Formula & Space group & System & Method & Remark & Result \\
\hline
rhombohedral SnZrSi₂Se₆ & No. 146 & - & r2SCAN+rVV10 & - & bulk modulus K 30 GPa \\
Ca2ScTaO6 & Fm-3m & - & GGA-PBEsol & - & cell volume per atom 13 Å³/atom \\
C4H11NO3S & P21/c & - & r2SCAN+rVV10 & - & energy offset between the first and second valence bands 0.00 eV \\
monoclinic H₄Si₃O₄ & No. 4 & - & r2SCAN+rVV10 & - & magnetic moment per atom 0.0 μB per atom \\
C9H11Br2NO5 & P-1 & - & r2SCAN+rVV10 & - & energy above the hull (EAH) 372 meV per atom; E_coh 4.47 eV atom⁻¹; density 2.21 g cm⁻³ \\
tetragonal AuNiAg₄ & No. 123 & - & r²SCAN & - & frequency of the lowest Γ-point optical mode (negative values denote imaginary frequencies) 50.19 cm⁻¹ \\
rhombohedral InZn₃Sc₄ & No. 166 & - & r²SCAN & - & unscreened Drude plasma energy 3.42 eV; lowest unscreened intraband plasma energy over electric-field directions 3.23 eV; lowest volume plasmon energy E_p 13.25 eV; localized surface plasmon resonance quality factor −ε_1/ε_2 at 633 nm 0.00; solar absorptivity of the opaque material 48 %; daylight transmittance of a 10 nm film 27 % \\
orthorhombic Cu₄TiHf₂Si₄ & No. 71 & - & r²SCAN & - & shortest Cu–Si distance 2.30 Å; shortest Ti–Si distance 2.71 Å; shortest Hf–Cu distance 2.80 Å \\
P3121 GeO2(10-10) on P63/mmc K3P(0001) & - & - & r2SCAN+rVV10 & - & minimum interfacial distance 2.49 Å; interface dipole Δ 2.42 eV \\
monoclinic VLiTe₂ & No. 12 & - & r²SCAN & - & V 3d projected DOS at the Fermi level (states/eV per V atom) 0.56; Te 5s projected DOS at the Fermi level (states/eV per Te atom) 0.002; Te 5p projected DOS at the Fermi level (states/eV per Te atom) 0.32 \\
W3MoSe2S6 & P-6m2 & - & r2SCAN+rVV10 shifted to the HSE06 gap & - & calculated onset–gap separation (E_onset − E_gap) 0.91 eV \\
orthorhombic MgPd₂Ca₂ & No. 71 & - & MACE-MPA-0 (machine-learned potential) & - & E_f -0.7 eV atom⁻¹ \\
melt-quenched amorphous SiON₀.₆₇ & - & - & r2SCAN+rVV10 & a learned potential made the glass & density 2.74 g cm⁻³ \\
trigonal Nb₃PoBr₇ & No. 156 & - & HSE & - & calculated minimum direct energy gap 1.43 eV; calculated band gap with SOC 1.34 eV; calculated E_g^dir (with SOC) 1.36 eV \\
monoclinic Mo₂TiN₄ & No. 12 & - & r²SCAN & - & density 6.57 g cm⁻³; E_compound − E_competing phases 240 meV per atom; E_coh 5.81 eV atom⁻¹; DOS at the Fermi level 0.41 per eV per atom \\
TiP₂S₆(100) (Fdd2) on a Cs₂HgO₂(110) (I4/mmm) substrate & - & - & r2SCAN+rVV10 & - & separation work 0.20 J m⁻²; minimum interfacial distance 1.73 Å; interface dipole Δ 1.48 eV \\
zircon-type HfSiO₄ & - & interstitial Ag diffusion, net charge 0, unpaired electrons: 1 & CCSD(T) embedded in RPA+ & The program warned of lost_moment; The region's orbitals weren't clearly set apart from the rest in both structures, so the two regions may not be alike; this method missed its lab check & migration barrier along [0 0 1] 0.05 eV \\
rhombohedral Mo₂CuLiN₄ & No. 160 & - & r2SCAN+rVV10 & the magnetic order is undecided & magnetic moment per atom 0.0 μB per atom \\
YMg2Cu3 & P63/mmc & - & r²SCAN & - & closest Cu–Cu contact distance 2.56 Å; shortest Mg–Cu distance 2.62 Å; shortest Y–Cu distance 2.89 Å \\
β-Tm₂Si₂O₇ & - & at 600 K & r²SCAN & - & median mean free path of heat-carrying phonons 26 nm; median heat-carrier speed 3.1 km/s; median τ of heat-carrying phonons 6.7 ps \\
rhombohedral Ti₃La₄O₁₂ & No. 148 & +2.4% biaxial strain in the (11-20) plane & r2SCAN+rVV10+SOC & - & strain energy 12.60 meV per atom; average in-plane stress (tensile positive) 6.590 GPa \\
Gd2GeBr2 & P-3m1 & - & r2SCAN+rVV10 & - & largest local moment 7.04 μB; saturation magnetization 0.00 T; energetic preference for ferromagnetism over the lowest-lying alternative ordering -14 meV per magnetic atom \\
triclinic Ag₁₆Y₁₅SbSe₃₂(1 1̄ 1) surface & No. 1 & - & GGA-PBEsol & - & surface energy γ 0.5 J m⁻² \\
monoclinic BiY₃O₃ & No. 12 & free holes & r2SCAN + SOC & The undoped crystal's own electrons and holes change the coefficient by 10 μV/K or more up to 10¹⁹ per cm³ at 600 K and up to 10¹⁹ at 900 K, and the second set's often at heavier doping and lower temperature too. Those values hang on the gap, and on giving electrons and holes the same relaxation time. r2SCAN usually makes a gap too narrow. HSE06 gives these bands a gap of 0.70 eV & Seebeck coefficient (1e+18 cm⁻³ doping, 900 K) 284 μV K⁻¹; Seebeck coefficient (1e+19 cm⁻³ doping, 900 K) 296 μV K⁻¹; Seebeck coefficient (1e+20 cm⁻³ doping, 900 K) 248 μV K⁻¹; Seebeck coefficient (1e+21 cm⁻³ doping, 900 K) 76 μV K⁻¹ \\
hexagonal ZnRbP & No. 187 & - & HSE & - & calculated direct band gap 1.498 eV \\
monoclinic PuCaO₂Br & No. 11 & - & r²SCAN & - & E_f -3.0 eV atom⁻¹ \\
triclinic V₂NbO₆ & No. 1 & - & r2SCAN+U, with HSE06's ε∞ & - & static dielectric constant 18 \\
K2RaU2O7 & I4/mmm & - & HSE & - & calculated band-gap energy 3.8 eV \\
Y3In3HfSe8 & R-3m & - & r2SCAN+rVV10 & - & elastic constant C11 79.6 GPa; elastic constant C12 19.2 GPa; elastic constant C13 19.2 GPa; elastic constant C33 62.3 GPa; elastic constant C44 23.1 GPa; elastic constant C14 -8.2 GPa \\
rhombohedral InBi₃O₆ & No. 148 & Biᵢ defect, in the growth that favours it most & r2SCAN with HSE06 band edges & further charges may be stable & defect formation energy at the valence band maximum (q = +5) -4.49 eV; defect formation energy at the valence band maximum (q = +3) -2.57 eV \\
Ti₄GeC₃ MAX phase & - & - & r²SCAN & - & EFG tensor eigenvalue V_zz for Ge -21.1 ×10²¹ V/m²; asymmetry parameter η of the Ge EFG tensor 0.00; Ge quadrupolar coupling magnitude 100 MHz; Ge NQR frequency ν_NQR (highest line) 16.7 MHz \\
orthorhombic Zn₃PtZr₄ & No. 25 & - & r²SCAN & - & Zr 4d projected DOS at the Fermi level (states/eV per Zr atom) 1.11; Pt 5d projected DOS at the Fermi level (states/eV per Pt atom) 0.22; Zn 3d projected DOS at the Fermi level (states/eV per Zn atom) 0.022 \\